Computed values

1. Th3Si2 [P4/mbm]: r²SCAN+rVV10 net magnetic moment 0.00 μB/formula unit